amorphous Ge5S81Te14 was studied in r²SCAN+rVV10 (remark: a learned potential made the glass; this method failed its lab check; its conductivities tend to be low), where its Allen-Feldman thermal conductivity at 300 K equals 0.156 W/(m K) and its thermal diffusivity at 300 K equals 0.119 mm²/s.
amorphous Ga32Sn30Zn21Zr17 oxide was studied in r²SCAN+rVV10 (remark: a learned potential made the glass; this method failed its lab check; its conductivities tend to be low), where its Allen-Feldman thermal conductivity at 300 K equals 0.867 W/(m K) and its thermal diffusivity at 300 K equals 0.341 mm²/s.